Formula  Symmetry  Method  Remark  Result
AgPd3  No. 139  EAM (force field)  -  cell volume V 121.3 Å³; number of atoms in the cell 8
B3Ba5FO9  No. 62  r2SCANh  -  cell volume V (Z = 4) 1162 Å³
PdSnY2  No. 11  r2SCAN+rVV10  -  cell volume V 199.7 Å³; number of formula units Z 2
Fe4PdV  No. 216  r²SCAN  doubtful  cell volume V (24 atoms) 310.2 Å³; volume per atom 12.92 Å³
MgZnSe2  Cm  PBEsol  -  cell volume V 582.8 Å³; number of formula units Z 6
CdTe4  No. 84  r2SCAN+rVV10  -  cell volume V (Z = 2) 371.5 Å³
BN2Sc  No. 39  r2SCAN+rVV10  -  cell volume V (Z = 4) 155.8 Å³
NiPdSi2  No. 31  PBEsol  -  cell volume V (Z = 2) 106.0 Å³; volume per atom 13.26 Å³
Al2B3GaN6  No. 157  MACE-MPA-0 (machine-learned potential)  -  cell volume V 101.3 Å³; number of formula units Z 1
As2In3P  No. 20  r²SCAN  -  cell volume V 660.8 Å³; number of formula units Z 4; volume per atom 27.54 Å³
Sr3GeO5  P4/ncc  HSE06  -  cell volume V (Z = 4) 573.1 Å³
Nd2Ti2O7  P21  r²SCAN  -  cell volume V 546.0 Å³; number of atoms in the cell 44
3R-tungsten diselenide  No. 160  GFN1-xTB (tight binding)  doubtful: it relaxed to a cell whose proportions differ from the given one's by over 8%  cell volume V (hexagonal axes) 168.7 Å³; number of formula units Z 3; volume per atom 18.75 Å³
Al2Br6LaP  No. 68  r2SCAN+rVV10  -  cell volume V (Z = 8) 2702 Å³
Ag2F6Mn  No. 136  r2SCAN+U  -  cell volume V (18 atoms) 262.8 Å³
HgPbSSe  No. 156  PBE  -  cell volume V (Z = 3) 402.3 Å³
CuPd12PtTa2  No. 139  r²SCAN  -  cell volume V (Z = 2) 477.6 Å³
AlV  No. 187  PET-OMAD-S (machine-learned potential)  -  cell volume V (2 atoms) 28.11 Å³
Ba4SrTe5  R-3m  PBEsol  -  cell volume V (hexagonal axes) 1220 Å³; number of atoms in the cell 30
AlAs2Ga5P4  No. 25  PBEsol  -  cell volume V 251.8 Å³; number of formula units Z 1
AuLuSSe  No. 109  PBE  -  cell volume V 368.5 Å³; number of formula units Z 4
Cu2InSe3  No. 9  r²SCAN  -  cell volume V 551.3 Å³; number of atoms in the cell 24
MgZr2Au3  P4/mmm  SevenNet-0 (machine-learned potential)  -  cell volume V (Z = 1) 115.2 Å³
Ba2HfO6Zr  No. 123  PBEsol  -  cell volume V 144.9 Å³; number of formula units Z 1; volume per atom 14.49 Å³